DFT results

Ca2TiO4 (Pnma), Ca_Ti center, under the most favorable growth conditions for the defect / r2SCAN with HSE06 band edges (remark: further charges may be stable) / defect formation energy at mid-gap 2.59 eV
TiCu4ZnAl2 (P4/mmm), Li substituting for Zn, 1 in 4 / PBEsol / DOS near EF (about ±0.4 eV) 0.387 states/eV per atom